compound; symmetry; functional; L* (CIELAB colour); a* coordinate in CIELAB color space; yellowness (b*); chroma (C*ab)
orthorhombic Fe3 Mo1 V4; No. 47; DFT-r2SCAN; 79; 0.00; -1; 1